First-principles data

Q: What does a hydrogen-like model (on r²SCAN's band mass) give for the lithium interstitial in Cu₆S₈Se₄Sn₃Zn₃ (space group Cm, no. 8) (remark: a hydrogen-like estimate)?
A: The donor ionisation energy (EC − ED) is 0.01 eV and the deepest defect level measured from the nearest band edge is 0.01 eV.

Q: What does r²SCAN, against HSE06's band edges give for interstitial H in Li2ZnCl4 (space group Fd-3m)?
A: The donor ionisation energy (EC − ED) is 2.31 eV, the deepest defect level measured from the nearest band edge is 2.31 eV, the acceptor level above the VBM is 3.50 eV and the H⁺ interstitial formation energy at the valence band edge is -1.11 eV.

Q: What does r²SCAN, against HSE06's band edges give for the oxygen interstitial in Ba₂N₈Si₅ (space group Pmn2₁, no. 31)?
A: The donor ionisation energy (EC − ED) is 3.39 eV, the acceptor level above the VBM is 2.07 eV and the deepest defect level measured from the nearest band edge is 2.06 eV.

Task: estimate the r²SCAN, against HSE06's band edges result for hafnium replacing tantalum in ordered LiTa₀.₅Nb₀.₅O₃ (space group R3, no. 146).
Answer: donor ionisation energy (EC − ED) 4.13 eV, acceptor level above the VBM 1.03 eV, deepest defect level measured from the nearest band edge 1.03 eV, defect PL peak position 2.70 eV and classical energy barrier to non-radiative capture at the defect 1.34 eV

Task: estimate the r²SCAN, against HSE06's band edges result for Cr on Ag's site in Ag2GeSeS2 (space group Cmc21).
Answer: donor ionisation energy (EC − ED) 0.47 eV and deepest defect level measured from the nearest band edge 0.47 eV

Q: What does r²SCAN, against HSE06's band edges give for the copper interstitial in CN₂Zn (space group I4̄2d, no. 122)?
A: The donor ionisation energy (EC − ED) is 1.51 eV, the acceptor level above the VBM is 3.39 eV and the deepest defect level measured from the nearest band edge is 1.51 eV.

Task: estimate the r²SCAN, against HSE06's band edges result for Fe on Zr's site in PbZrO3 (space group Pbam).
Answer: donor ionisation energy (EC − ED) 3.18 eV, acceptor level above the VBM 0.84 eV, deepest defect level measured from the nearest band edge 1.06 eV, defect PL peak position 1.92 eV and classical energy barrier to non-radiative capture at the defect 1.05 eV